Calculated properties

* WNi6Sn (P4/mmm): PBEsol volume of the unit cell (8 atoms) 96.15 Å³, volume per atom 12.02 Å³
* c-boron phosphide: r²SCAN volume of the unit cell (8 atoms) 93.36 Å³
* Ti2Au2AlTl (P-4m2): r2SCAN+rVV10 volume of the conventional unit cell (6 atoms) 118.7 Å³
* NbW3Se8 (Imm2): PBE+D3(BJ) volume of the conventional unit cell 482.6 Å³, number of atoms in the cell 24
* TiPtNi2Ge2 (P4mm): PET-OMat-S (machine-learned potential) unit-cell volume (6 atoms) 84.67 Å³, volume per atom 14.11 Å³
* Na2TeBr6 (P-31m): r2SCAN+rVV10 unit cell volume (9 atoms) 273.4 Å³
* V3Ta4 (R-3): PET-OMAD-S (machine-learned potential) unit cell volume (hexagonal axes) 658.9 Å³, number of formula units Z 6
* LiZn2GaMg (I-4m2): AM05 conventional cell volume (10 atoms) 187.0 Å³, volume per atom 18.70 Å³
* Pb2Si3CGe4 (Cm): PBE cell volume 436.4 Å³, number of atoms in the cell 20
* Pt2IBr7 (P1): HSE06+D3 cell volume V 262.2 Å³, number of formula units Z 1
* AlCu (P6/mmm): LDA cell volume 86.54 Å³, number of atoms in the cell 6
* HfTiZr2O8 (C222): MACE-MPA-0 (machine-learned potential) conventional cell volume (24 atoms) 336.4 Å³